NaVN₂ in I-42d by r2SCAN => unit cell volume 215.0 Å³, number of formula units Z 4
HoTiO₃Cl in C2/m by r2SCAN+rVV10 => unit cell volume (Z = 4) 348.7 Å³, volume per atom 14.53 Å³
Na₂ZnTiSSe₃ in Cm by PBEsol => unit cell volume (Z = 2) 380.9 Å³
Cs2Ce(AsO4)2 in I41/amd by r2SCAN => unit cell volume (Z = 4) 977.1 Å³
SrPt₂ in P6/mmm by PBE => unit cell volume (Z = 1) 72.48 Å³
Sr2NiWO6 in I4/m by PBE (remark: not the ground state) => unit cell volume (20 atoms) 250.3 Å³
ordered PtPdGe₀.₅Si₀.₅ in Pmmm by PBEsol => unit cell volume (6 atoms) 94.51 Å³, volume per atom 15.75 Å³
Ni2O(PO4) in I41/amd by PBE => unit cell volume 339.2 Å³, number of formula units Z 4, volume per atom 10.60 Å³
CsAgHfTe3 in P21/m by r2SCAN+rVV10 => unit cell volume (12 atoms) 404.0 Å³
CsRbSnI6 in F-43m by optB88-vdW => unit cell volume 1566 Å³, number of atoms in the cell 36, volume per atom 43.50 Å³
double perovskite barium magnesium rhenium oxide by r2SCAN => unit cell volume (Z = 4) 528.0 Å³, volume per atom 13.20 Å³
TaNbCu₃Ag₃ in P4mm by r2SCAN => unit cell volume 121.2 Å³, number of atoms in the cell 8
WFe₂B₃ in C2/m by PBE => unit cell volume (Z = 4) 216.4 Å³, volume per atom 9.015 Å³
C14H11N2O11Tb in P-1 by r2SCAN+rVV10 => unit cell volume 755.0 Å³, number of atoms in the cell 78
Li₄La₃Sb₄ in Immm by r2SCAN+rVV10 => unit cell volume (22 atoms) 559.2 Å³
thallium(I) selenide in P-3m1 by MS2 => unit cell volume 91.59 Å³, number of atoms in the cell 3